Within PBEsol, MoO3-II (space group P21/m) is found to have a volume of the unit cell of 110.7 Å³ and a number of atoms in the cell of 8.
Within rev-vdW-DF2, trigonal ZrSnS₂Te₂ (space group P-3m1) is found to have a volume of the unit cell of 156.2 Å³ and a number of formula units Z of 1.